DFT results

We ran HSE06 with spin–orbit coupling on electrons as charge carriers in KDP-type ammonium dihydrogen arsenate and found that its thermopower at 600 K for a doping level of 1e+18 cm⁻³ is -500 uV/K, its thermopower at 600 K for a doping level of 1e+19 cm⁻³ is -304 uV/K and its thermopower at 600 K for a doping level of 1e+20 cm⁻³ is -129 uV/K. When C14H12N2O (space group P-1, #2) is calculated with r²SCAN+rVV10 shifted to the HSE06 gap, the n at 589 nm along the indicatrix axis 43° from the crystallographic c axis is 1.61, the principal refractive index at 589 nm (45° from a) is 1.95 and the refractive index at 589 nm in a direction 41° from the b axis is 2.06. We ran r²SCAN with HSE06 band edges on Cl on S's site in BiAl2S4 (space group P4/nnc) (in the growth that favours it most) (remark: further charges may be stable) and found that its ΔE_f(q = +1) with the Fermi energy at the VBM is -0.97 eV, its ΔE_f(q = 0) with the Fermi energy at the VBM is 1.61 eV and its ΔE_f(q = -1) with the Fermi energy at the VBM is 4.06 eV. When the strontium magnesium antimonide Sr2MgSb2 (space group Cmc2_1, #36) is calculated with r²SCAN with spin–orbit coupling (remark: The undoped crystal's own electrons and holes change the coefficient by 10 μV/K or more up to 10¹⁸ per cm³ at 900 K, and the second set's often at heavier doping and lower temperature too. Those values hang on the gap, and on giving electrons and holes the same relaxation time. r2SCAN usually makes a gap too narrow. HSE06 gives these bands a gap of 1.17 eV), the thermoelectric power of the undoped crystal at 600 K with density-of-states scattering is -657 uV/K and the thermoelectric power of the undoped crystal at 900 K with density-of-states scattering is -478 uV/K. When the barium hafnium sulfide Ba3Hf2S7 (space group I4/mmm, #139) (+1.2% shear, axes [110] and [001]) is calculated with r2SCAN, the hole effective mass (harmonic mean over directions) is 0.815 m_e, the strain energy is 0.322 meV per atom and the shear stress τ is 0.324 GPa. We ran r2SCAN on the zirconium nickel nitride Zr2NiN (space group Cmcm, #63) and found that its EFG V_zz (Ni) is 5.17 ×10²¹ V/m², its asymmetry parameter η of the Ni EFG tensor is 0.93, its Ni quadrupolar coupling constant C_Q (absolute value) is 20.3 MHz, its highest zero-field quadrupole resonance frequency of the Ni nuclei is 11.5 MHz, its EFG V_zz (N) is -1.25 ×10²¹ V/m² and its asymmetry parameter η of the N EFG tensor is 0.58. When Fe4Pt5Ag intermetallic (space group P4/mmm, #123) is calculated with r2SCAN, the d ln M/d ln V is 0.39 and the bulk modulus (K) is 202 GPa. We ran r2SCAN on BaY2GeN4 (space group Cmcm) (at 600 K) and found that its frequency ω at which the normalized cumulative κ_L reaches 50% is 66 1/cm and its frequency ω at which the normalized cumulative κ_L reaches 90% is 253 1/cm.